When RbCa$_{2}$Ta$_{3}$O$_{10}$ in P4/mmm is calculated with r²SCAN (remark: has imaginary modes; without LO-TO splitting), the highest zone-center phonon frequency is 936 cm⁻¹.